| compound | symmetry | method | remark | result |
|---|---|---|---|---|
| WFeP2 | P63/mmc | r²SCAN | - | total spin moment per formula unit 0.00 μB |
| YCoIrB2 | I-4m2 | r²SCAN | - | total magnetic moment 0.00 μB/formula unit |
| Sc$_{5}$RuS$_{4}$ | #87 | r²SCAN | the magnetic order is undecided | total spin moment per formula unit 0.00 μB |
| Y$_{5}$Mn$_{2}$Fe$_{8}$ | #88 | GGA-PBE | another spin order may be lower | magnetic moment 14.5 μB per formula unit |
| LiZr$_{2}$N$_{3}$ | #63 | HSE06 | - | total magnetic moment 0.00 μB/formula unit |
| BaSn$_{2}$Te$_{3}$ | #164 | r2SCAN+rVV10 | - | net magnetic moment 0.00 μB per formula unit |
| Tl$_{2}$PdSe$_{2}$ | #55 | r2SCAN+rVV10 | - | net magnetic moment 0.00 μB/formula unit |
| Ba$_{3}$SrGe$_{2}$ | #189 | r²SCAN | - | total magnetic moment 0.00 μB/formula unit |